Mg2AgInSe4 in Cm by PET-MAD-S 1.6 (machine-learned potential) => bulk modulus 44 GPa
In3AlSb4 in P-43m, In 3d5/2 core level by HSE06 => binding energy from the valence band top 441.44 eV
MnBe2 in P6_3/mmc, hexagonal by r2SCAN => volume 9.3 Å³/atom
LuCrO4 in I4_1/amd, tetragonal, double counting: following, kelvin: 600 by r2SCAN+DMFT at 600 K, paramagnetic => paramagnet's gap by DMFT 0.0 eV, largest instantaneous local moment along one axis by DMFT 1.77 μB
K4SiGeP4 in I222, orthorhombic, under uniaxial strain of +1% in the [001] direction by HSE06 => calculated smallest direct gap 2.284 eV
Li7Ni5O12 in C2, monoclinic by r2SCAN+U => electron density of states mass 10 m_e, effective density of conduction states at 300 K 8.4e+20 per cm³, distance to the next conduction band of its spin 0.21 eV, hole mass 8.2 m_e, hole density of states mass 13 m_e, effective density of valence states at 300 K 1.2e+21 per cm³
ScCu2In in P63/mmc by r2SCAN => field gradient Vzz (Sc) -1.32 ×10²¹ V/m², field gradient's asymmetry (Sc) 0.00, quadrupole coupling size (Sc) 7.01 MHz, highest NQR line (Sc) 1.50 MHz, field gradient Vzz (Cu) -1.71 ×10²¹ V/m², field gradient's asymmetry (Cu) 0.00
ordered Sr0.75Ca0.25F2 in I4/mmm, tetragonal by r2SCAN => volume 15.5 Å³/atom
MnFe2Pt in I4/mmm by r2SCAN => net magnetic moment 0.52 μB/atom
Be2H4BNO3F2 in R3, rhombohedral, boron-site tin (Sn_B), 1 of 4 replaced by r2SCAN-L => net spin moment of the cell 1 μB, largest spin moment on one atom 0.417 μB
C12H10Co2O11S2 in C2/c, monoclinic by r2SCAN+rVV10 => gap slope with pressure -74.1 meV/GPa, calculated gap slope with log volume 2.12 eV, calculated least direct gap slope with log volume 2.08 eV, log moment slope with log volume -0.01, hydrostatic bulk modulus 28.6 GPa
Y3SbP2 in P-3m1, trigonal by r2SCAN => plasma frequency 2.43 eV, rms Fermi velocity 5.94 ×10⁵ m/s, resistivity times mean free path 51.5 ×10⁻¹⁶ Ω m², lowest plasma frequency 2.02 eV, highest plasma frequency 2.60 eV, resistivity times mean free path along best axis 46.1 ×10⁻¹⁶ Ω m²